At the HSE06 level, Br8 Np1 Pb2 Rb1 [P2/m] shows a theoretical band gap of 3.01 eV.

According to HSE06, Sb1 Sc6 Se4 [Cmcm] has a theoretical band gap of 0.00 eV.